Computed values

diamond-cubic germanium [Fd-3m] by r2SCAN+rVV10 → volume of the conventional unit cell (8 atoms) 180.7 Å³
L12 lanthanum tristannide [Pm-3m] by LDA → unit-cell volume 102.8 Å³, number of formula units Z 1, volume per atom 25.71 Å³
Hf5Ta3V4 [I4mm] by PBEsol → unit cell volume 424.0 Å³, number of formula units Z 2
CaHgBiF [P4/nmm] by PET-MAD-S 1.6 (machine-learned potential) (remark: doubtful: it relaxed to a cell whose proportions differ from the given one's by over 8%) → conventional cell volume 190.3 Å³, number of formula units Z 2, volume per atom 23.79 Å³
Sc2BiTe [R-3m] by BEEF-vdW → unit-cell volume (hexagonal axes) 323.7 Å³, number of formula units Z 3
Hf8SbAs3 [Amm2] by PET-MAD-S 1.6 (machine-learned potential) → unit cell volume 473.0 Å³, number of atoms in the cell 24
Hf3MoC3N [Amm2] by BEEF-vdW → unit cell volume 188.7 Å³, number of atoms in the cell 16
Ag2ClI [Amm2] by LDA (remark: doubtful: it relaxed to a cell whose proportions differ from the given one's by over 8%) → conventional cell volume 172.9 Å³, number of formula units Z 2, volume per atom 21.61 Å³
CdCo2F6 [P-31m] by r2SCAN → cell volume V 114.4 Å³, number of atoms in the cell 9
HfTiSi4 [P2/c] by PBE → unit cell volume (12 atoms) 182.4 Å³
NaCl-type tin(II) sulfide by RPBE → conventional cell volume 207.6 Å³, number of formula units Z 4
CaCo2O4 [Pnma] by r2SCAN+rVV10 → volume of the conventional unit cell (28 atoms) 257.9 Å³
AgAsS2 [Cc] by r2SCAN → unit cell volume (16 atoms) 343.0 Å³
La4Pt3Si2Te2 [Imm2] by PBE → unit cell volume (22 atoms) 560.6 Å³, volume per atom 25.48 Å³
PrCu2P2 [P4/nmm] by PET-OMat-S (machine-learned potential) → cell volume V (10 atoms) 165.4 Å³, volume per atom 16.54 Å³
Mg5Se3Te2 [Imm2] by PET-MAD-S 1.6 (machine-learned potential) → unit cell volume 582.3 Å³, number of atoms in the cell 20, volume per atom 29.11 Å³
Ti3WAl2 [P4/mmm] by HSE12s → unit cell volume (6 atoms) 95.77 Å³
Ba4Zn3Fe2Si3O16 [P1] by r2SCAN → cell volume 426.2 Å³, number of atoms in the cell 28, volume per atom 15.22 Å³
Pd8SbTe2 [C2/m] by r2SCAN → volume of the conventional unit cell (Z = 2) 378.4 Å³
Np3P4 [I-43d] by r2SCAN → unit cell volume (Z = 4) 573.2 Å³
LiGdGeO4 [Pnma] by PBE+U → volume of the conventional unit cell (Z = 4) 378.3 Å³, volume per atom 13.51 Å³
SrMgHfTiO6 [Pmmm] by RPBE → volume of the unit cell (Z = 1) 131.0 Å³
Ba2AgO3 [Immm] by LDA → unit cell volume 207.6 Å³, number of atoms in the cell 12
YPdPtSi2 [P4/nmm] by r2SCAN → unit-cell volume 171.5 Å³, number of formula units Z 2, volume per atom 17.15 Å³
BaZn2 [Imma] by r2SCAN+rVV10 → unit cell volume 300.7 Å³, number of atoms in the cell 12
CaAlSiN3 (CASN) [P21] by r2SCAN → unit cell volume (Z = 2) 140.2 Å³
Pb2Si3 [C2/m] by PET-OMat-S (machine-learned potential) → volume of the unit cell 554.2 Å³, number of formula units Z 4, volume per atom 27.71 Å³
Ag2SiSe3 [Cc] by PBEsol → volume of the conventional unit cell 547.9 Å³, number of atoms in the cell 24
Be3ZnO4 [I-42m] by r2SCAN → volume of the conventional unit cell 127.5 Å³, number of atoms in the cell 16
RbCuInF6 [P-31c] by SevenNet-0 (machine-learned potential) → cell volume (18 atoms) 326.9 Å³
HfZr2N3 [I4/mmm] by PBEsol → unit cell volume 139.8 Å³, number of formula units Z 2
Ga4As3P [P-43m] by GFN1-xTB (tight binding) → unit cell volume 189.1 Å³, number of formula units Z 1